Simulation summary

## ordered CdSn0.5Si0.5P2 (I-4, no. 82), Vac_Sn defect
hybrid DFT (HSE06) results
remark: further charges may be stable
E(+/2+) - E_VBM: 0.81 eV
E_CBM - E(+/2+): 1.14 eV
E(0/+) - E_VBM: 0.87 eV
E_CBM - E(0/+): 1.09 eV
E(4−/0) - E_VBM: 1.74 eV
E_CBM - E(4−/0): 0.21 eV

## a-O66.67Si33.33, S_O defect, site average
hybrid DFT (HSE06) results
remark: this method failed its lab check; a learned potential made the glass; HSE06 spreads holes too much in silica
E(+/2+) - E_VBM: 0.85 eV
E_CBM - E(+/2+): 6.65 eV
E(0/+) - E_VBM: 1.40 eV
E_CBM - E(0/+): 6.09 eV
E(0/2+) - E_VBM: 1.12 eV
E_CBM - E(0/2+): 6.37 eV